Mg₂Hg₈SeS₉ [No. 1]
functional: r2SCAN+rVV10
net moment per formula unit: 0.00 μB

NaLiMn₂O₄ [No. 25]
functional: DFT (PBEsol)
remark: another spin order may be lower
magnetic moment: 8.00 μB per formula unit

Cd7GeTe8 [P3m1]
functional: HSE06+D3
total spin moment: 0.00 μB/formula unit

NbCr₃C₄ [No. 221]
functional: DFT (PBEsol)
remark: another spin order may be lower
total spin moment: 3.68 μB per formula unit

GaVO₄ (gallium vanadate) [No. 63]
functional: r2SCAN+U+rVV10
total magnetic moment: 0.00 μB per formula unit

La₂GaAl₃ [No. 69]
functional: r2SCAN meta-GGA
total magnetic moment: 0.00 μB/formula unit

Zr₃ZnN [No. 63]
functional: DFT (PBEsol)
magnetic moment: 0.00 μB per formula unit

ScMnP [P-62m]
functional: r2SCAN meta-GGA
total spin moment: 2.90 μB per formula unit

Mn₈CoNi₃Al₄ [No. 215]
functional: r2SCAN meta-GGA
net moment: 30.05 μB/formula unit

C₂₈H₂₂CuF₁₂N₈OP₂ [No. 5]
functional: r2SCAN+rVV10
net magnetic moment: 1.00 μB/formula unit

Cs₃RbAuCl₃ [No. 221]
functional: r2SCAN meta-GGA
total magnetic moment: 0.00 μB/formula unit

CsCr₄O₈ [No. 87]
functional: r2SCAN+U
total magnetic moment: 9.00 μB per formula unit

SnZrVTe₆ [No. 8]
functional: rVV10
remark: another spin order may be lower
total magnetic moment: 0.92 μB per formula unit

In₅As₃Se₃ [No. 8]
functional: r2SCAN+rVV10
total spin moment: 0.00 μB per formula unit

Cu3ZrTeI5 [P31]
functional: r2SCAN+rVV10
magnetic moment per formula unit: 0.00 μB

LiNiNbO₄ [No. 95]
functional: HSE06 hybrid DFT
remark: the magnetic order is undecided
magnetic moment: 2.00 μB per formula unit

beta-nickel monoaluminide
functional: r2SCAN meta-GGA
magnetic moment per formula unit: 0.00 μB

Li₄PtIn [No. 191]
functional: r2SCAN meta-GGA
net moment: 0.00 μB/formula unit

Lu₂VCrO₆ [No. 123]
functional: TPSS
remark: another spin order may be lower
net magnetisation: 4.70 μB per formula unit

BaZnAl [No. 62]
functional: DFT-LDA
total spin moment: 0.00 μB/formula unit

MnCo2FeN [P4/mmm]
functional: r2SCAN meta-GGA
remark: another spin order may be lower
magnetic moment: 9.43 μB/formula unit

PrNi3Ge2 [C2/m]
functional: r2SCAN meta-GGA
remark: 4f moments left out; the magnetic order is undecided
magnetic moment: 0.47 μB/formula unit

K3TlPu2S6 [C2/m]
functional: r2SCAN+rVV10
M_tot per f.u.: 8.00 μB

Zr2CoP2 [P63/mmc]
functional: DFT (PBE)
magnetic moment: 0.00 μB/formula unit